Simulation summary

| Compound | Symmetry | Method | Net moment [μB/formula unit] |
|---|---|---|---|
| Sc₂ZnAl₂ | #12 | r²SCAN | 0.00 |